Calculated properties

trigonal O8 Re2 Yb1 (#164) was studied in r2SCAN+rVV10, where its ab-plane hole mass equals 22 m0.

Within r2SCAN+rVV10, Tl3Tb2ErSe6 (C2/m) is found to have a hole effective mass perpendicular to the ab plane of 0.16 m0, a m*$_h$,b of 0.44 m0 and a m$_h$* (∥ a) of 0.44 m0.